Rb2Tl3InBr6 (C2/m) was studied in r2SCAN+rVV10, where its convex hull distance ΔE<sub>hull</sub> equals 38 meV per atom, its energy of cohesion equals 2.92 eV atom⁻¹, its calculated density equals 5.13 g/cc and its formation energy E<sub>f</sub> calculated with spin–orbit coupling (SOC) equals -1.182 eV atom⁻¹.
Within r2SCAN+rVV10, rhombohedral EuPb<sub>2</sub>I<sub>6</sub> (R-3m) is found to have a convex hull distance ΔE<sub>hull</sub> of 4 meV per atom, an energy of cohesion of 3.03 eV atom⁻¹, a calculated density of 5.73 g/cc and a formation energy E<sub>f</sub> calculated with spin–orbit coupling (SOC) of -1.038 eV atom⁻¹.
triclinic CuZn<sub>2</sub>P<sub>2</sub>O<sub>8</sub> (P-1) was studied in DFT (r2SCAN), where its convex hull distance ΔE<sub>hull</sub> equals 0.0 meV per atom, its energy of cohesion equals 4.79 eV atom⁻¹ and its calculated density equals 4.44 g/cc.
anticotunnite Rb<sub>2</sub>S was studied in r2SCAN+rVV10, where its convex hull distance ΔE<sub>hull</sub> equals 0.0 meV per atom, its energy of cohesion equals 2.81 eV atom⁻¹ and its calculated density equals 3.30 g/cc. In experiments on Rb2S (antifluorite, Fm-3m), the cohesive energy is 189 kcal/mol. In experiments on Rb2S (cubic, Fm-3m), the density is 2.91 g/cm³ (298 K).
monoclinic Mo<sub>2</sub>MnSe<sub>4</sub>S<sub>2</sub> (Cc) was studied in r2SCAN+rVV10, where its convex hull distance ΔE<sub>hull</sub> equals 96 meV per atom, its energy of cohesion equals 4.32 eV atom⁻¹ and its calculated density equals 5.88 g/cc.
Within DFT (r2SCAN), BaMn2As2 (I4/mmm) is found to have a convex hull distance ΔE<sub>hull</sub> of 0.0 meV per atom, an energy of cohesion of 3.84 eV atom⁻¹ and a calculated density of 5.64 g/cc.
monoclinic CuPt<sub>2</sub>Ba<sub>6</sub> (C2/m) was studied in r2SCAN+rVV10, where its convex hull distance ΔE<sub>hull</sub> equals 56 meV per atom, its energy of cohesion equals 3.72 eV atom⁻¹, its calculated density equals 5.25 g/cc and its formation energy E<sub>f</sub> calculated with spin–orbit coupling (SOC) equals -0.387 eV atom⁻¹.
Within r2SCAN+rVV10, monoclinic Cs<sub>2</sub>N<sub>2</sub>S (C2/c) is found to have a convex hull distance ΔE<sub>hull</sub> of 0.0 meV per atom, an energy of cohesion of 3.65 eV atom⁻¹ and a calculated density of 3.86 g/cc.
monoclinic GaPbCl<sub>3</sub> (C2/m) was studied in r2SCAN+rVV10, where its convex hull distance ΔE<sub>hull</sub> equals 106 meV per atom, its energy of cohesion equals 3.16 eV atom⁻¹, its calculated density equals 4.38 g/cc and its formation energy E<sub>f</sub> calculated with spin–orbit coupling (SOC) equals -1.085 eV atom⁻¹.
Within r2SCAN+U, triclinic Cr<sub>3</sub>Mn<sub>3</sub>Te<sub>2</sub>O<sub>16</sub> (P1) is found to have a convex hull distance ΔE<sub>hull</sub> of 100 meV per atom, a calculated density of 5.12 g/cc and a formation energy E<sub>f</sub> calculated with spin–orbit coupling (SOC) of -1.737 eV atom⁻¹.
Ca6AsP2Br3 (C2/m) was studied in r2SCAN+rVV10, where its convex hull distance ΔE<sub>hull</sub> equals 4 meV per atom, its energy of cohesion equals 4.13 eV atom⁻¹ and its calculated density equals 3.16 g/cc.
orthorhombic C<sub>16</sub>H<sub>8</sub>S<sub>3</sub> (Pmn2<sub>1</sub>) was studied in r2SCAN+rVV10, where its convex hull distance ΔE<sub>hull</sub> equals 166 meV per atom, its energy of cohesion equals 5.53 eV atom⁻¹ and its calculated density equals 1.66 g/cc.
Within DFT (r2SCAN), monoclinic FeP<sub>4</sub> (C2/c) is found to have a convex hull distance ΔE<sub>hull</sub> of 14 meV per atom, an energy of cohesion of 3.98 eV atom⁻¹ and a calculated density of 4.11 g/cc. Experimentally, FeP4 (monoclinic, P21/c) has a density of 4.13 g/cm³ (298 K, X-ray density).
Within r2SCAN+rVV10, monoclinic C<sub>6</sub>H<sub>6</sub>N<sub>2</sub>O (P2<sub>1</sub>/c) is found to have a convex hull distance ΔE<sub>hull</sub> of 178 meV per atom, an energy of cohesion of 5.03 eV atom⁻¹ and a calculated density of 1.52 g/cc.
monoclinic Np<sub>2</sub>ZnRb<sub>2</sub>S<sub>6</sub> (C2/m) was studied in r2SCAN+rVV10, where its convex hull distance ΔE<sub>hull</sub> equals 88 meV per atom, its energy of cohesion equals 4.42 eV atom⁻¹, its calculated density equals 4.77 g/cc and its formation energy E<sub>f</sub> calculated with spin–orbit coupling (SOC) equals -1.540 eV atom⁻¹.
rhombohedral Ru<sub>3</sub>PbNa<sub>2</sub>O<sub>8</sub> (R3m) was studied in DFT (r2SCAN), where its convex hull distance ΔE<sub>hull</sub> equals 57 meV per atom, its energy of cohesion equals 4.62 eV atom⁻¹, its calculated density equals 6.23 g/cc and its formation energy E<sub>f</sub> calculated with spin–orbit coupling (SOC) equals -1.280 eV atom⁻¹.
orthorhombic C<sub>12</sub>H<sub>12</sub>CoN<sub>10</sub>O<sub>2</sub> (Aea2) was studied in r2SCAN+rVV10, where its convex hull distance ΔE<sub>hull</sub> equals 240 meV per atom, its energy of cohesion equals 4.92 eV atom⁻¹ and its calculated density equals 1.76 g/cc.
orthorhombic Li<sub>8</sub>P<sub>2</sub>Se (Immm) was studied in DFT (r2SCAN), where its convex hull distance ΔE<sub>hull</sub> equals 39 meV per atom, its energy of cohesion equals 2.92 eV atom⁻¹ and its calculated density equals 2.05 g/cc.
monoclinic Ti<sub>2</sub>PbO<sub>6</sub> (C2/m) was studied in DFT (r2SCAN), where its convex hull distance ΔE<sub>hull</sub> equals 17 meV per atom, its energy of cohesion equals 5.77 eV atom⁻¹, its calculated density equals 6.10 g/cc and its formation energy E<sub>f</sub> calculated with spin–orbit coupling (SOC) equals -2.492 eV atom⁻¹.
NaB13C2 (Imma) was studied in DFT (r2SCAN), where its convex hull distance ΔE<sub>hull</sub> equals 0.0 meV per atom, its energy of cohesion equals 6.24 eV atom⁻¹ and its calculated density equals 2.50 g/cc.
Within DFT (r2SCAN), KPr(SeO4)2 (P21/c) (remark: 4f levels left out) is found to have a convex hull distance ΔE<sub>hull</sub> of 0.0 meV per atom and a calculated density of 4.30 g/cc.
monoclinic HgTlCsSe<sub>2</sub> (P2/c) was studied in r2SCAN+rVV10, where its convex hull distance ΔE<sub>hull</sub> equals 40 meV per atom, its energy of cohesion equals 2.54 eV atom⁻¹, its calculated density equals 6.85 g/cc and its formation energy E<sub>f</sub> calculated with spin–orbit coupling (SOC) equals -0.677 eV atom⁻¹.
Within DFT (r2SCAN), tetragonal K<sub>2</sub>SeCl<sub>2</sub>F<sub>4</sub> (I4/mmm) is found to have a convex hull distance ΔE<sub>hull</sub> of 73 meV per atom, an energy of cohesion of 3.13 eV atom⁻¹ and a calculated density of 2.82 g/cc.
Within r2SCAN+rVV10, monoclinic PuYRb<sub>2</sub>Se<sub>4</sub> (P2/m) is found to have a convex hull distance ΔE<sub>hull</sub> of 1 meV per atom, an energy of cohesion of 4.50 eV atom⁻¹, a calculated density of 5.50 g/cc and a formation energy E<sub>f</sub> calculated with spin–orbit coupling (SOC) of -1.920 eV atom⁻¹.